C₅H₄CuN₃O (space group Pnma) by r2SCAN+rVV10 -> B/G 3.62, longitudinal speed of sound 3.65 km/s, shear wave velocity 1.64 km/s, average sound speed v_avg 1.85 km/s, Debye temperature 252 K, minimum phonon thermal conductivity 0.81 W/m·K
IrF₃ (space group Fd3̄m), at 300 K by r2SCAN meta-GGA -> cubic anharmonicity of the forces at classical thermal amplitudes as a percentage of the harmonic term 17, four-phonon percentage of the total scattering rate of heat-carrying phonons 25, Wigner coherence term as a percentage of total κ_L 15
a-Ge₄₂Sb₂₁Te₃₇ (at.%) by r2SCAN with HSE06's shift (remark: a learned potential made the glass; this method failed a lab check: Tauc gap, between like materials) -> calculated optical gap E_opt from Tauc extrapolation 0.227 eV
NiY₂P₂ (space group P6₃/mmc) by r2SCAN meta-GGA -> calculated density 5.19 g/cm³, formation energy ΔE_cp relative to the most competing phases 18 meV atom⁻¹, cohesive energy (E_coh) 5.47 eV/atom, Fermi-level density of states 0.31 per eV per atom
WYB₄ (space group Pbam) by HSEsol -> calculated band gap E_g 0.38 eV
V2Ir3Sn (space group P4/mmm) by HSE06 hybrid DFT -> mean atomic volume 14.5 Å³/atom
CoV₃Hf₂ (space group R3̄m) by PBEsol + spin-orbit coupling -> free-carrier plasma frequency 2.7 eV, ⟨v_F²⟩^(1/2) 0.26 ×10⁶ m/s, logarithmic moment ω_ln of the Eliashberg function 19 meV, Allen–Dynes root-mean-square phonon frequency ω_2 22 meV, electron-phonon coupling constant λ times mean square phonon energy 140 meV², phonon energy at which the cumulative electron-phonon coupling λ(ω) reaches half its total 19 meV
O3-CoO₂ by vdW-DF2 -> D(E) averaged from about 0.4 eV below to about 0.4 eV above E_F 0.947 states/eV per atom, near-E_F spin polarization -49.45 %, largest on-site spin moment 0.627 Bohr magnetons
CuNi₂Ba₂ (space group Immm) by r2SCAN meta-GGA -> magnitude of C_Q(Ni) 14.0 MHz, frequency of the uppermost Ni NQR line 8.07 MHz, V_zz(Cu) -5.46 ×10²¹ V/m², EFG asymmetry parameter η at the Cu site 0.95, magnitude of C_Q(Cu) 29.1 MHz, frequency of the uppermost Cu NQR line 16.6 MHz
BaAcAlS4 (space group P21/m) by HSE06 hybrid DFT -> calculated band gap E_g 2.86 eV
NbSrF₆ (space group C2) by HSE06 hybrid DFT -> maximum absolute local magnetic moment on Nb (atomic-sphere integration) 0.49 Bohr magnetons
IrMn₃Sc₂ (space group C2/m) by r2SCAN + spin-orbit coupling -> magnetocrystalline anisotropy constant 5.63 MJ/m³, magnetic anisotropy energy (MAE) 1.1 meV per magnetic atom, μ₀H_a 51 T, dimensionless magnetic hardness (κ) 9.63, BH_max limit 15 kJ/m³, spin magnetization 0.28 T
SiTe (space group C2) by r2SCAN+rVV10 and r2SCAN -> elastic modulus c46 2.6 GPa
NpLiCl₆ (space group R3̄) by r2SCAN+rVV10 -> energy above the ground-state hull 19 meV atom⁻¹, cohesive energy (E_coh) 3.72 eV/atom, calculated density 3.77 g/cm³, DFT+SOC formation energy -1.905 eV/atom
Na2LiBa4AgTe4F4 (space group P222) by HSE06 hybrid DFT -> calculated band gap E_g 3.27 eV
SnS/PbI₂ van der Waals heterostructure by r2SCAN+rVV10 with HSE06 band edges -> conduction band offset (SnS relative to PbI₂) 1.30 eV